[PET-OMat-S (machine-learned potential)] Zr2Ru3PtSi2Ge (space group #38): volume of the unit cell (18 atoms) = 281.4 Å³
[SCAN] Zr2MgAl (space group Pmmm): unit cell volume = 81.95 Å³, number of formula units Z = 1
[r²SCAN+rVV10] NbWHf2Te8 (space group #25): unit cell volume (Z = 1) = 343.3 Å³
[r2SCAN] TlLaCdSe3 (space group #160): unit cell volume (hexagonal axes, Z = 3) = 563.4 Å³
[r2SCAN] Ga3AlBN5 (space group #160): unit cell volume (hexagonal axes) = 304.2 Å³, number of atoms in the cell = 30
[PBEsol] WSi (space group #65): conventional cell volume = 56.96 Å³, number of atoms in the cell = 4
[r2SCAN] RuCo2AgCu4 (space group #166): cell volume (hexagonal axes) = 300.6 Å³, number of formula units Z = 3, volume per atom = 12.52 Å³
[rSCAN] Li2RhGa (space group #216): conventional cell volume = 210.5 Å³, number of atoms in the cell = 16
[MACE-MPA-0 (machine-learned potential)] Hf2TiAl (space group #123): cell volume V = 76.66 Å³, number of atoms in the cell = 4
[PET-OMAD-S (machine-learned potential)] BaMg2O3 (space group #71): volume of the unit cell = 158.3 Å³, number of atoms in the cell = 12
[LDA] AgGaI4 (space group #82): unit cell volume = 423.1 Å³, number of atoms in the cell = 12
[PET-OMat-S (machine-learned potential)] TmZn (space group Pm-3m): unit cell volume (2 atoms) = 43.68 Å³
[r2SCAN] LiZn2InS4 (space group I-42m): unit-cell volume = 335.7 Å³, number of formula units Z = 2, volume per atom = 20.98 Å³
[r2SCAN] scheelite-type AgReO4: volume of the conventional unit cell (Z = 4) = 333.6 Å³
[PBEsol] Ag12AlSiSb2 (space group #42): unit cell volume = 1115 Å³, number of atoms in the cell = 64, volume per atom = 17.43 Å³
[r2SCAN] Li (space group #229): unit-cell volume = 42.09 Å³, number of atoms in the cell = 2
[r2SCAN] Rb2Zn3RuF12 (space group #166): conventional cell volume (hexagonal axes, 54 atoms) = 853.7 Å³, volume per atom = 15.81 Å³
[r2SCAN] L12 Pt3Sn (space group Pm-3m): volume of the conventional unit cell = 65.24 Å³, number of atoms in the cell = 4
[r²SCAN+rVV10] BiCdO2I (space group #107): cell volume (10 atoms) = 203.6 Å³
[r2SCAN] Gd3Sc2S7 (space group #8): conventional cell volume = 519.8 Å³, number of formula units Z = 2, volume per atom = 21.66 Å³
[r²SCAN+rVV10] SrPt5 (space group P6/mmm): unit cell volume (Z = 1) = 110.6 Å³
[r²SCAN+D4] zinc-blende BeSe (space group #216): volume of the unit cell = 136.2 Å³, number of formula units Z = 4
[OFR2] W6IrNi (space group Pm-3): cell volume = 120.2 Å³, number of atoms in the cell = 8, volume per atom = 15.02 Å³
[PBEsol+D3(BJ)] CdP2 (space group I4122): unit cell volume = 249.4 Å³, number of formula units Z = 4
[PBEsol] Li4MoPdSi2 (space group #115): unit-cell volume (Z = 1) = 108.8 Å³
[WC] W3Pt (space group #223): cell volume V = 124.8 Å³, number of atoms in the cell = 8, volume per atom = 15.61 Å³
[r²SCAN+U] TlMn2OF5 (space group I222): volume of the conventional unit cell = 260.1 Å³, number of atoms in the cell = 18
[r2SCAN] DyWO4 (space group Cmmm): unit cell volume = 156.9 Å³, number of formula units Z = 2
[r²SCAN-L] HgZn5S4Te2 (space group #146): cell volume V (hexagonal axes) = 846.5 Å³, number of atoms in the cell = 36, volume per atom = 23.51 Å³
[PET-MAD-S 1.6 (machine-learned potential)] ScTaP2 (space group #194): unit cell volume (Z = 2) = 137.0 Å³
[SCAN] beta-brass (CuZn) (space group #221): unit cell volume = 24.44 Å³, number of atoms in the cell = 2
[EAM (force field)] δ-Pd2Al3: cell volume V (Z = 1) = 88.49 Å³